{"formula": "Cs2SnTe4", "sg": "Pnma", "xc": "HSE06+D3", "net magnetic moment [μB per formula unit]": 0.00}
{"formula": "Cd2AsSe4F", "sg": "Pbcn, No. 60", "xc": "r²SCAN+rVV10", "net magnetic moment [μB per formula unit]": 0.00}
{"formula": "berthierite (FeSb2S4)", "sg": "Pnma", "xc": "r²SCANh", "remark": "in its own antiferromagnetic order", "net magnetic moment [μB per formula unit]": 0.00}
{"formula": "Li5AuBi2", "sg": "I-42d, No. 122", "xc": "r²SCAN+rVV10", "net magnetic moment [μB per formula unit]": 0.00}
{"formula": "CaYPt", "sg": "Pnma", "xc": "PBE", "net magnetic moment [μB per formula unit]": 0.00}
{"formula": "VOBr2", "sg": "Ama2, No. 40", "xc": "r²SCAN+U+rVV10", "remark": "the magnetic order is undecided", "net magnetic moment [μB per formula unit]": 1.0}
{"formula": "ThB2O5", "sg": "C2/c, No. 15", "xc": "r²SCAN0", "net magnetic moment [μB per formula unit]": 0.00}
{"formula": "Cu8Mn7FeO16", "sg": "P-1", "xc": "r²SCAN+U", "remark": "the magnetic order is undecided", "net magnetic moment [μB per formula unit]": 1.00}
{"formula": "β-Mn2V2O7", "xc": "vdW-DF", "net magnetic moment [μB per formula unit]": 10.00}
{"formula": "BaFe(SO4)2", "sg": "C2/m, No. 12", "xc": "r²SCAN+U", "net magnetic moment [μB per formula unit]": 0.00}
{"formula": "RuPoBr6", "sg": "Fdd2, No. 43", "xc": "r²SCAN+rVV10", "net magnetic moment [μB per formula unit]": 0.00}
{"formula": "RbNiH", "sg": "Cmcm, No. 63", "xc": "HSE06", "net magnetic moment [μB per formula unit]": 0.14}
{"formula": "CrIr3", "sg": "P63/mmc", "xc": "vdW-DF-C09", "net magnetic moment [μB per formula unit]": 0.59}
{"formula": "LiSi6N4", "sg": "Cc, No. 9", "xc": "r2SCAN", "net magnetic moment [μB per formula unit]": 0.00}
{"formula": "CeCu2Pb2", "sg": "I4/mmm", "xc": "PBEsol", "remark": "another spin order may be lower", "net magnetic moment [μB per formula unit]": 0.86}
{"formula": "ScTi2PN", "sg": "Cmcm, No. 63", "xc": "r2SCAN", "net magnetic moment [μB per formula unit]": 0.00}
{"formula": "MnSb2O6", "sg": "P-31m, No. 162", "xc": "r²SCAN+U", "net magnetic moment [μB per formula unit]": 0.00}
{"formula": "Sr2IrSi", "sg": "R3m", "xc": "r²SCAN+rVV10", "net magnetic moment [μB per formula unit]": 0.00}
{"formula": "Cs2PbCu4S4", "sg": "C2/m", "xc": "r2SCAN", "net magnetic moment [μB per formula unit]": 0.00}
{"formula": "MgCuO2", "sg": "R-3m, No. 166", "xc": "r2SCAN", "remark": "another spin order may be lower", "net magnetic moment [μB per formula unit]": 1.0}
{"formula": "Zr6PbBi", "sg": "Pm-3, No. 200", "xc": "r2SCAN", "remark": "the magnetic order is undecided", "net magnetic moment [μB per formula unit]": 1.89}
{"formula": "Hf5Ni4Rh2As6", "sg": "P1", "xc": "r2SCAN", "net magnetic moment [μB per formula unit]": 0.00}
{"formula": "BaPd2Ge2", "sg": "I4/mmm, No. 139", "xc": "PBEsol", "net magnetic moment [μB per formula unit]": 0.00}
{"formula": "IrCr2O6", "sg": "P42/mnm", "xc": "r2SCAN", "net magnetic moment [μB per formula unit]": 3.05}
{"formula": "Ti2Ag3", "sg": "I4/mmm", "xc": "r2SCAN", "remark": "another spin order may be lower", "net magnetic moment [μB per formula unit]": 2.23}
{"formula": "HgVF6", "sg": "R-3", "xc": "HSE06", "remark": "other calculations of this phase find no net moment", "net magnetic moment [μB per formula unit]": 1.00}
{"formula": "Cs2Co4Se3S", "sg": "Amm2", "xc": "HSE06", "remark": "another spin order may be lower", "net magnetic moment [μB per formula unit]": 10.0}
{"formula": "La2Rh4FeNiB2", "sg": "I4/mmm, No. 139", "xc": "r2SCAN", "remark": "another spin order may be lower", "net magnetic moment [μB per formula unit]": 1.88}
{"formula": "ZnGa4TcTe8", "sg": "P-4, No. 81", "xc": "r²SCAN+rVV10", "net magnetic moment [μB per formula unit]": 0.00}
{"formula": "LiMnCu6", "sg": "Fm-3m", "xc": "r2SCAN", "net magnetic moment [μB per formula unit]": 0.00}
{"formula": "Mg2CdSeS2", "sg": "P3m1, No. 156", "xc": "r²SCAN+rVV10", "net magnetic moment [μB per formula unit]": 0.00}
{"formula": "MgCdO2", "sg": "P4/mmm, No. 123", "xc": "r2SCAN", "net magnetic moment [μB per formula unit]": 0.00}